Simulation summary

Crystal	Space group	Method	Result
Ti3VFe4Sb4	Pm, #6	DFT-r2SCAN	unit-cell volume 207.0 Å³; number of atoms in the cell 12; volume per atom 17.25 Å³
BaAuSF	P4/nmm, #129	PET-OMAD-S (machine-learned potential)	unit-cell volume (Z = 2) 160.4 Å³
Li4CoH4	I4/m, #87	DFT-r2SCAN	unit cell volume 147.6 Å³; number of formula units Z 2
Ni16N3	R-3m	DFT-r2SCAN	unit cell volume (hexagonal axes, Z = 3) 576.8 Å³
IrGe	P63mc	DFT-HSE06	cell volume V (4 atoms) 82.22 Å³
CuCdAlTe3	Cm, #8	DFT-HSE06	conventional cell volume (Z = 2) 360.4 Å³
AgCuNiSn	F-43m, #216	DFT-PBE	cell volume (16 atoms) 247.1 Å³
Cs8TlPb6BiO12	P1, #1	DFT-HSE06	volume of the conventional unit cell 782.9 Å³; number of atoms in the cell 28; volume per atom 27.96 Å³
VMo3Ru4	P-6m2, #187	DFT-PBEsol	volume of the unit cell (Z = 1) 112.4 Å³
BaZnSbF	P4/nmm	r²SCAN+rVV10	unit cell volume 189.5 Å³; number of atoms in the cell 8
Heusler LuPd2Sn	-	MACE-MPA-0 (machine-learned potential)	unit-cell volume (16 atoms) 301.1 Å³
YFeO3	R3c, #161	DFT-r2SCAN	volume of the conventional unit cell (hexagonal axes) 348.6 Å³; number of atoms in the cell 30